Simulation summary

| Compound | Symmetry | Theory | Formation energy [eV/atom] |
|---|---|---|---|
| Rb3Cd2O4 | C2/m, #12 | r²SCAN | -1.13 |
| Mo4S2Se5Te | P3m1 | rVV10 | -0.41 |
| YbBO3 | R-3c | r²SCAN | -3.12 |
| CaGe3 | I4/mmm, #139 | r²SCAN | -0.26 |